First-principles data

1. PtSn2 crystal: r2SCAN volume change on formation from the elements -3.36 %, formation enthalpy ΔHf -151.2 kJ/mol, signed distance to the convex hull of competing phases (negative if stable) -6.9 kJ/mol, Young modulus 82.4 GPa, incompressibility 106 GPa, G 30 GPa
2. Ni5Al3:Pt,Pb (3 Pt_Ni per 15 Ni sites, 4 Pb_Al per 9 Al sites): r2SCAN (remark: it fails the test of stability) volume change on formation from the elements -8.48 %, formation enthalpy ΔHf -0.248 eV/atom, signed distance to the convex hull of competing phases (negative if stable) 0.19 eV/atom
3. Ni-substituted CuAl (2 of 10 Cu sites): r2SCAN volume change on formation from the elements -0.989 %, formation enthalpy ΔHf -0.328 eV/atom, signed distance to the convex hull of competing phases (negative if stable) 0.0101 eV/atom
4. Ni13In9:Zn,Pb (3 Zn_Ni per 13 Ni sites, 2 Pb_In per 9 In sites): r2SCAN (remark: it fails the test of stability) volume change on formation from the elements -13.46 %, formation enthalpy ΔHf -0.0760 eV/atom, signed distance to the convex hull of competing phases (negative if stable) 0.1347 eV/atom
5. Pt8Al21 with Sn on 13 of 42 Al sites: r2SCAN (remark: it fails the test of stability) volume change on formation from the elements 1.32 %, formation enthalpy ΔHf -0.5908 eV/atom, signed distance to the convex hull of competing phases (negative if stable) 0.1889 eV/atom
6. AuAl:Zn,Ga (5 Zn_Au per 12 Au sites, 6 Ga_Al per 12 Al sites): r2SCAN (remark: it fails the test of stability) volume change on formation from the elements 2.05 %, formation enthalpy ΔHf -0.159 eV/atom, signed distance to the convex hull of competing phases (negative if stable) 0.13 eV/atom
7. Au-substituted PdSn4 (1 of 4 Pd sites): r2SCAN volume change on formation from the elements -2.88 %, formation enthalpy ΔHf -0.207 eV/atom, signed distance to the convex hull of competing phases (negative if stable) 0.0068 eV/atom
8. Cu6Sn5:Pt,Sb (6 Pt_Cu per 12 Cu sites, 1 Sb_Sn per 10 Sn sites): r2SCAN volume change on formation from the elements -6.75 %, formation enthalpy ΔHf -0.3716 eV/atom, signed distance to the convex hull of competing phases (negative if stable) 0.0386 eV/atom
9. PdAl: r2SCAN volume change on formation from the elements -6.68 %, formation enthalpy ΔHf -180.16 kJ/mol, signed distance to the convex hull of competing phases (negative if stable) -19.44 kJ/mol, Young modulus 191.500 GPa, incompressibility 165.4 GPa, G 73.2 GPa
10. PtGa with Ni on 1 of 12 Pt sites and Al on 3 of 12 Ga sites: r2SCAN volume change on formation from the elements -12.2 %, formation enthalpy ΔHf -0.760 eV/atom, signed distance to the convex hull of competing phases (negative if stable) 0.0017 eV/atom
11. Cu6Sn5 with Zn on 2 of 10 Sn sites: r2SCAN volume change on formation from the elements -4.11 %, formation enthalpy ΔHf -0.0349 eV/atom, signed distance to the convex hull of competing phases (negative if stable) 0.023 eV/atom
12. AgIn:Cu,Sn (2 Cu_Ag per 10 Ag sites, 2 Sn_In per 10 In sites): r2SCAN (remark: it fails the test of stability) volume change on formation from the elements -1.95 %, formation enthalpy ΔHf 0.0187 eV/atom, signed distance to the convex hull of competing phases (negative if stable) 0.068 eV/atom
13. Pd3Sn crystal: r2SCAN volume change on formation from the elements -11.4 %, formation enthalpy ΔHf -208.8 kJ/mol, signed distance to the convex hull of competing phases (negative if stable) -40 kJ/mol, Young modulus 161 GPa, incompressibility 167 GPa, G 60 GPa
14. Pt2Al3 crystal: r2SCAN volume change on formation from the elements 1.74 %, formation enthalpy ΔHf -525 kJ/mol, signed distance to the convex hull of competing phases (negative if stable) -28.5 kJ/mol, Young modulus 221 GPa, incompressibility 169 GPa, G 86 GPa
15. Au5Zn8: r2SCAN volume change on formation from the elements -0.95 %, formation enthalpy ΔHf -230.6 kJ/mol, signed distance to the convex hull of competing phases (negative if stable) 22.4 kJ/mol
16. FeSn with Co on 4 of 12 Fe sites and In on 5 of 12 Sn sites: r2SCAN (remark: it fails the test of stability) volume change on formation from the elements -6.39 %, formation enthalpy ΔHf 0.00393 eV/atom, signed distance to the convex hull of competing phases (negative if stable) 0.082 eV/atom